First-principles data

Task: estimate the r2SCAN meta-GGA result for ordered BaSr1.5Ca0.5MgSi2O8 [#6].
Answer: formation energy -3.26 eV per atom

Q: What does r2SCAN meta-GGA give for Mg2NiAl3 [#194]?
A: The formation energy is -0.26 eV per atom.